| Formula | Space group | System | Functional | Surface energy σ [J/m2] |
|---|---|---|---|---|
| Fe2NbTi3 | P4/mmm | (110) slab, film 8.3 angstroms in thickness | DFT (PBEsol) | 2.42 |